r²SCAN gives NiRh4Sn3Sr2 (space group P-4m2) a Ni spin moment magnitude (with SOC) of 0.73 μB. r²SCAN gives LaCoZnGa2 (space group P4/mmm) an incompressibility of 88 GPa. r2SCAN+rVV10 predicts that EuThAs2 (space group R-3m) has a magnetic moment per atom of 0.00 μ_B/atom. r²SCAN gives CsCu2TaSe4 (space group Ama2) (temperature: 300) a r2SCAN Boltzmann-transport lattice thermal conductivity κl along the best-conducting direction at 300 K of 1.17 W/m·K, a r2SCAN-BTE orientationally averaged lattice thermal conductivity at 300 K in the isotopically pure limit of 0.68 W/m·K, a relative weight of four-phonon processes in the scattering of heat-conducting phonons at 300 K (r2SCAN Boltzmann transport) of 17.7 %, a MFP below which phonons contribute 50% of κ_lat at 300 K (r²SCAN, BTE) of 14.5 nm, an a-axis lattice thermal conductivity at 300 K (r2SCAN, phonon BTE) of 0.60 W/m·K and a lattice thermal conductivity along the b axis at 300 K (BTE, r2SCAN) of 0.25 W/m·K.